First-principles data

At the r²SCAN+U level, Cr2VO6 (space group Pbcn) shows a cell volume (36 atoms) of 343.4 Å³. At the HSE06 level, Ga3Ca2Sr (space group P4/mmm) shows a cell volume of 158.4 Å³ and a number of atoms in the cell of 6. According to r2SCAN, SrC6 (space group P63/mmc) has a cell volume of 159.0 Å³ and a number of formula units Z of 2. At the HSEsol level, KBiSeTe (space group R3m) shows a cell volume (hexagonal axes) of 390.7 Å³ and a number of formula units Z of 3. According to AM05, Ru2Ti (space group Fd-3m) has a cell volume of 355.6 Å³, a number of formula units Z of 8 and a volume per atom of 14.81 Å³. According to PBE+D3(BJ), ReNbS4 (space group P-6m2) has a cell volume of 106.0 Å³ and a number of atoms in the cell of 6. According to PBEsol, Sc4AlN5 (space group I4/m) has a cell volume (20 atoms) of 213.8 Å³ and a volume per atom of 10.69 Å³. At the PBEsol level, V2MgO5 (space group Cmcm) shows a cell volume (Z = 4) of 402.2 Å³ and a volume per atom of 12.57 Å³.